With PBEsol+DMFT, we obtain for Cr3Sn (Pm-3n, #223) a Sommerfeld coefficient γ of 12.988 mJ/(mol K²).
With PBEsol+DMFT, we obtain for CoRh4Zr5 (P4/mmm, #123) a Sommerfeld coefficient γ of 25.19 mJ/(mol K²).
With PBEsol+DMFT, we obtain for GaRhSr (P4/nmm, #129) (-1.5% biaxial strain in the (001) plane) a Sommerfeld coefficient γ of 1.989 mJ/(mol K²).
Calculations on GeMoZr(001) (Pnma, #62) (4.1 Å film) with PBEsol+DMFT yield a Sommerfeld coefficient γ of 8.433 mJ/(mol K²).
Calculations on RuSn (Pm-3m, #221) with PBEsol+DMFT yield a Sommerfeld coefficient γ of 0.874 mJ/(mol K²).
Calculations on P2Ru2Tb (I4/mmm, #139) with PBEsol+DMFT yield a Sommerfeld coefficient γ of 4.300 mJ/(mol K²).
Calculations on Co5Rh4(100) (I4/mmm, #139) (7.7 Å film) with PBEsol+DMFT yield a Sommerfeld coefficient γ of 132.12 mJ/(mol K²).
With PBEsol+DMFT, we obtain for CGaMnNb (P-6m2, #187) (on the lattice of VMnGaC) a Sommerfeld coefficient γ of 18.864 mJ/(mol K²).
Calculations on Co3CuPt2 (C2/m, #12) (-2.25% biaxial strain in the (001) plane) with PBEsol+DMFT yield a Sommerfeld coefficient γ of 101.04 mJ/(mol K²).
With PBEsol+DMFT, we obtain for T′-lanthanum copper oxide (La2CuO4) a Sommerfeld coefficient γ of 2.674 mJ/(mol K²).
With PBEsol+DMFT, we obtain for PPdRu (P4/nmm, #129) a Sommerfeld coefficient γ of 5.697 mJ/(mol K²).
Calculations on C2FeLu (P4/nmm, #129) with PBEsol+DMFT yield a Sommerfeld coefficient γ of 22.604 mJ/(mol K²).
Calculations on CoNi3 (C2/m, #12) with PBEsol+DMFT yield a Sommerfeld coefficient γ of 65.84 mJ/(mol K²).
With PBEsol+DMFT, we obtain for L12 trinickel silicide (Ni3Si) a Sommerfeld coefficient γ of 7.112 mJ/(mol K²).
With PBEsol+DMFT, we obtain for Ta2Ru (I4/mmm) a Sommerfeld coefficient γ of 8.874 mJ/(mol K²).
Calculations on Mn3CuAl4 (Pmmm) with PBEsol+DMFT yield a Sommerfeld coefficient γ of 108.56 mJ/(mol K²).
Calculations on Al3Co4Ti (Im-3m, #229) with PBEsol+DMFT yield a Sommerfeld coefficient γ of 14.304 mJ/(mol K²).
With PBEsol+DMFT, we obtain for MnFeW2P4 (P-3m1) (1 + 1 superlattice) a Sommerfeld coefficient γ of 31.952 mJ/(mol K²).
With PBEsol+DMFT, we obtain for Al3CuRu (I4mm, #107) (+6.75% shear strain between [110] and [001]) a Sommerfeld coefficient γ of 3.155 mJ/(mol K²).
Calculations on B4CoCr4Ni (Pmmm, #47) (-2% biaxial strain in the (100) plane) with PBEsol+DMFT yield a Sommerfeld coefficient γ of 22.04 mJ/(mol K²).
Calculations on the (10-11) surface of NiCu (R-3m) (4.3 Å film) with PBEsol+DMFT yield a Sommerfeld coefficient γ of 35.28 mJ/(mol K²).
With PBEsol+DMFT, we obtain for CuFeTa2 (P4/mmm, #123) (on the lattice of Hf2FeCu) a Sommerfeld coefficient γ of 22.048 mJ/(mol K²).
Calculations on Ti2Co5NiAl4 (I4/mmm) with PBEsol+DMFT yield a Sommerfeld coefficient γ of 30.78 mJ/(mol K²).
Calculations on CoGe2 (cobalt digermanide) (Pnnm, #58) with PBEsol+DMFT yield a Sommerfeld coefficient γ of 4.878 mJ/(mol K²).
Calculations on YNi2B2C (yttrium nickel borocarbide) (I4/mmm, #139) with PBEsol+DMFT yield a Sommerfeld coefficient γ of 8.070 mJ/(mol K²). Experimentally, YNi2B2C (I4/mmm) has a Sommerfeld coefficient of 19.74 mJ/(mol K²) (single crystal, normal state, from 8 T data, relaxation calorimetry).
With PBEsol+DMFT, we obtain for CoPt4Si3 (C2/m, #12) a Sommerfeld coefficient γ of 12.200 mJ/(mol K²).
With PBEsol+DMFT, we obtain for La2NiPdSb2 (P-6m2, #187) a Sommerfeld coefficient γ of 6.306 mJ/(mol K²).
With PBEsol+DMFT, we obtain for Al3MoSc2 (R-3m, #166) a Sommerfeld coefficient γ of 13.194 mJ/(mol K²).
Calculations on CoRh2Se6(100) (C2/m, #12) (9.1 Å film) with PBEsol+DMFT yield a Sommerfeld coefficient γ of 29.727 mJ/(mol K²).
Calculations on AlMoNSi (P63mc, #186) with PBEsol+DMFT yield a Sommerfeld coefficient γ of 5.568 mJ/(mol K²).
With PBEsol+DMFT, we obtain for N4TaTiZr2 (Cmmm, #65) a Sommerfeld coefficient γ of 8.544 mJ/(mol K²).
With PBEsol+DMFT, we obtain for MoO2Zn (R-3m, #166) a Sommerfeld coefficient γ of 4.448 mJ/(mol K²).